DFT results

NbTiB3(170) slab [Cmcm] by r2SCAN meta-GGA => surface energy 3.3 J/m2
Pb2CdBr6 [P-31m], -0.5% uniaxial strain along [11-20] by DFT-LDA => energy relative to the unstrained cell 0.056 meV/atom, uniaxial stress, positive in tension -0.124 GPa
NpCa2S4 [Pbam] by r2SCAN meta-GGA => sizes of spin moments (with spin-orbit coupling, Np) 2.77 μB, net spin moment (with spin-orbit coupling) 2.87 μB per formula unit
TiHf3S4Se4, P at the S position (site 4 of 4) in a sheet, on 1 of 12 sublattice sites by r2SCAN meta-GGA (remark: doubtful) => work function 6.3 eV
PuAm2O6 [P-3m1] by r²SCAN+U => wavelength (dip in reflectance) 610 nm, reflectance (dip in reflectance) 7 %
SmCsSiS4 [P2_12_12_1] by HSE06 hybrid DFT => electronic permittivity 4.22, refractive index 2.05, birefringence 0.194, reflectance below the gap 0.119, electronic polarisability 23.3 Å³ per formula unit
FeV4 [C2/m] by r2SCAN meta-GGA => Curie Weiss temperature -341 K
HfO2 [Pca2_1], La at the Hf position complexed with Si at the Hf position by r2SCAN meta-GGA (remark: the host may rearrange around La_Hf–Si_Hf(+1)) => transition level above valence band (+1/0) -0.01 eV
orthorhombic ScLaO3, La 3d level, reference: fcc lanthanum, in space group 225 by r2SCAN meta-GGA => initial state part of the shift -3.40 eV
Fe5AsN4 [P-3m1] by r²SCAN+rVV10 => volume 12 Å³/atom
Cr2MnK3Se6 [C2/m] by r2SCAN meta-GGA => quadrupole coupling size (Cr) 3.83 MHz, highest NQR line (Cr) 2.10 MHz
VTe2 [R3m] by r²SCAN+rVV10 => net magnetic moment 0.0 μB/atom
Tl2GaF8 [C2/m] by r2SCAN meta-GGA => formation energy -2.3 eV/atom
brown phase CuNd2BaO5 by r2SCAN meta-GGA (remark: 4f moments left out; the magnetic order is undecided) => largest atomic moment 0.61 μB, magnetisation 0.09 T, lead of parallel spins over the best other order 0.0 meV per magnetic atom
alpha-Bi2O3 [P21/c], O migration by the vacancy mechanism, charge: -2, path: the easiest by HSE06 on a learned potential's paths => migration barrier 0.90 eV
SrPt2Sn2 [P21/m] by r2SCAN meta-GGA => colour CIELAB (L*) 84, colour CIELAB (a*) -1, colour CIELAB (b*) 11, colour CIELAB (C*) 11